We ran r2SCAN on pyrite-type RuS2 (1 1 0) (S termination above Ru2S2) and found that its surface energy is 1.65 J/m².
When ErLiGe in P-62m, hexagonal is calculated with r2SCAN, the percent change of axes for 1 percent of volume (a) is 0.39 and the percent change of axes for 1 percent of volume (c) is 0.22.
We ran HSE06 on TaInCl6 in R-3m, rhombohedral and found that its calculated least direct gap is 3.12 eV, its calculated band gap with spin-orbit coupling is 3.02 eV and its calculated least direct gap with spin-orbit coupling is 3.07 eV.
We ran r2SCAN+U and HSE06 on LiFeSe4O10 in Pnc2 and found that its elastic constant (C44) is 35.3 GPa, its elastic constant (C55) is 30.1 GPa and its elastic constant (C66) is 48.4 GPa.
When BiInCu in F-43m, cubic is calculated with r2SCAN, the states at the Fermi level per eV per atom of its element (Cu 3d) is 0.12, the states at the Fermi level per eV per atom of its element (In 5s) is 0.21, the states at the Fermi level per eV per atom of its element (In 5p) is 0.35, the states at the Fermi level per eV per atom of its element (Bi 6s) is 0.078 and the states at the Fermi level per eV per atom of its element (Bi 6p) is 0.43.
When FeTaB glass (atomic ratio Fe:Ta:B = 72:8:20) is calculated with r2SCAN (remark: a learned potential made the glass), the harmonic heat capacity (100 K) is 0.200 J/(g K), the harmonic heat capacity (150 K) is 0.280 J/(g K), the harmonic heat capacity (200 K) is 0.328 J/(g K), the harmonic heat capacity (250 K) is 0.359 J/(g K), the harmonic heat capacity (300 K) is 0.379 J/(g K) and the harmonic heat capacity (400 K) is 0.402 J/(g K).
We ran r2SCAN on Na6TeO6 in R-3 and found that its distance to the next valence band is 0.00 eV.
When Al2ZnSnN4 in Pm is calculated with HSEsol, the calculated band gap is 2.04 eV.
When HfZrCo2Au2Zn2 in P-4m2 is calculated with PBEsol+DMFT, the largest lasting moment of a d shell in the paramagnet is 0.975 μB, the largest instantaneous moment of a d shell is 1.582 μB and the mass enhancement of the quasiparticles is 2.824.
When AlV2C in R-3m, rhombohedral is calculated with PBEsol, the lowest optical phonon at the zone centre (negative if imaginary) is 177.0 cm⁻¹.
When SnHgBaS4 in Pnn2, orthorhombic is calculated with r2SCAN+rVV10, the mean electron mass is 0.40 electron masses.
We ran r2SCAN+rVV10 on YMg(111) [Pm-3m]/CaIn2P2(0001) [P63/mmc] (remark: this method failed a lab check: work of separation) and found that its work of separation is 2.71 J/m².
When an antimony atom occupying a germanium lattice site (Sb_{Ge}) in Na8GeAs4 in Fd-3m, cubic (in the growth limit that most favours this defect) is calculated with r2SCAN with HSE06 band edges (remark: further charges may be stable), the formation energy with Fermi level in mid gap is 0.20 eV.
When BaTl4S7 in Pmn21, orthorhombic is calculated with r2SCAN, the shear modulus is 6 GPa and the Young's modulus is 17 GPa.
When Au2Se3O10 in Cmc21, orthorhombic is calculated with r2SCAN+rVV10, the isochoric specific heat at 298 K is 0.348 J/(g K).
We ran r2SCAN + SOC on Ge2TeSe in Pm, monoclinic (remark: The undoped crystal's own electrons and holes change the coefficient by 10 μV/K or more up to 10¹⁸ per cm³ at 300 K, up to 10¹⁹ at 600 K and up to 10²⁰ at 900 K, and the second set's often at heavier doping and lower temperature too. Those values hang on the gap, and on giving electrons and holes the same relaxation time. r2SCAN usually makes a gap too narrow. HSE06 gives these bands a gap of 0.11 eV) and found that its undoped conductivity over relaxation time (best conducting, 300 K) is 0.45 ×10¹⁸ per Ω m s, its undoped conductivity over relaxation time (best conducting, 600 K) is 2.3 ×10¹⁸ per Ω m s, its undoped conductivity over relaxation time (best conducting, 900 K) is 6.7 ×10¹⁸ per Ω m s, its undoped conductivity over relaxation time (second, 300 K) is 0.40 ×10¹⁸ per Ω m s, its undoped conductivity over relaxation time (second, 600 K) is 1.9 ×10¹⁸ per Ω m s and its undoped conductivity over relaxation time (second, 900 K) is 4.9 ×10¹⁸ per Ω m s.
We ran r2SCAN+rVV10 on OsBr6F2 in P21/c and found that its electrons per atom (filled shells, Os 5d) is 5.9, its band centre from the valence band top (filled shells, Os 5d) is -3.27 eV, its electrons per atom (filled shells, Br 4p) is 5.0, its band centre from the valence band top (filled shells, Br 4p) is -2.65 eV, its electrons per atom (filled shells, F 2p) is 5.5 and its band centre from the valence band top (filled shells, F 2p) is -4.64 eV.
When BaGeB2S6 in P1, triclinic is calculated with r2SCAN, the elastic constant (C11) is 114 GPa, the elastic constant (C12) is 20.6 GPa, the elastic constant (C13) is 29.6 GPa, the elastic constant (C22) is 102 GPa, the elastic constant (C23) is 16.1 GPa and the elastic constant (C33) is 94.4 GPa.
We ran r2SCAN on GaZnIrSc (1 1 1) in F-43m, cubic (remark: perhaps lowered by a distortion) and found that its surface energy is 1.21 J/m².
When an oxygen-site vacancy (V_{O}) in PbFCl-type NdOCl is calculated with r2SCAN with HSE06 band edges (remark: further charges may be stable), the zero phonon line (hole capture at charge +1) is 3.20 eV and the mean phonon energy (hole capture at charge +1) is 35 meV.
When the (110) surface of cubic BaCl2 in Fm-3m (ending in BaCl2 over BaCl2, from the bulk band edges) is calculated with r2SCAN+rVV10, the surface ionization energy is 6.95 eV.
We ran r2SCAN+rVV10 on Ga16In15RuSb32 in C2, monoclinic and found that its bulk modulus is 51 GPa.
We ran r2SCAN on InY3 in Immm, orthorhombic and found that its net moment is 0.00 μB per atom.
When Ba3Cr2O8 in C2 is calculated with r2SCAN+U, the mean spins with what they induce (Cr) is 1 μB.